| Formula | Symmetry | Case | Method | Result |
|---|---|---|---|---|
| Nb$_{3}$Te$_{0.5}$Ga$_{0.5}$ | Pm-3n, cubic | random solid solution | r2SCAN | mixing energy per atom (ΔE$_{mix}$) -20.7 meV per atom; solid-solution interaction parameter W -0.331 eV per shared site; density 8.81 g cm⁻³; departure of the cell volume from Vegard's law (positive if larger) 0.2 % |
| InTa$_{0.25}$Nb$_{0.75}$O$_{4}$ | P2/c, monoclinic | random solid solution | r2SCAN | mixing energy per atom (ΔE$_{mix}$) -0.1 meV per atom; solid-solution interaction parameter W -0.003 eV per shared site; density 6.72 g cm⁻³; departure of the cell volume from Vegard's law (positive if larger) 0.0 % |
| (Sb$_{0.875}$Y$_{0.125}$)$_{2}$S$_{3}$ | Pnma, orthorhombic | random solid solution | r²SCAN+rVV10 | mixing energy per atom (ΔE$_{mix}$) 10.3 meV per atom; solid-solution interaction parameter W 0.236 eV per shared site; density 4.52 g cm⁻³; departure of the cell volume from Vegard's law (positive if larger) 0.2 % |
| SrAl$_{3}$In | I4/mmm, tetragonal | random solid solution | r2SCAN | mixing energy per atom (ΔE$_{mix}$) 16.4 meV per atom; solid-solution interaction parameter W 0.109 eV per shared site; density 3.96 g cm⁻³; departure of the cell volume from Vegard's law (positive if larger) -0.3 % |
| Ti$_{0.75}$Fe$_{0.25}$B | Pnma, orthorhombic | random solid solution | r2SCAN | mixing energy per atom (ΔE$_{mix}$) 20.9 meV per atom; solid-solution interaction parameter W 0.223 eV per shared site; density 5.05 g cm⁻³; departure of the cell volume from Vegard's law (positive if larger) 0.4 % |
| NiFeB | I4/mcm, tetragonal | random solid solution | r2SCAN | mixing energy per atom (ΔE$_{mix}$) 40.0 meV per atom; solid-solution interaction parameter W 0.240 eV per shared site; net spin magnetic moment per atom 0.87 μB per atom; density 7.81 g cm⁻³; departure of the cell volume from Vegard's law (positive if larger) 0.6 % |
| BaCr$_{0.25}$Co$_{0.75}$P$_{2}$O$_{7}$ | P-1, triclinic | random solid solution | r²SCAN+U | mixing energy per atom (ΔE$_{mix}$) 1.4 meV per atom; solid-solution interaction parameter W 0.080 eV per shared site; net spin magnetic moment per atom 0.00 μB per atom; density 4.23 g cm⁻³; departure of the cell volume from Vegard's law (positive if larger) 0.1 % |
| LaCu$_{0.125}$Ga$_{0.875}$O$_{3}$ | R-3c, rhombohedral | random solid solution | r2SCAN | mixing energy per atom (ΔE$_{mix}$) 7.4 meV per atom; solid-solution interaction parameter W 0.339 eV per shared site; net spin magnetic moment per atom 0.00 μB per atom; density 7.22 g cm⁻³; departure of the cell volume from Vegard's law (positive if larger) 0.2 % |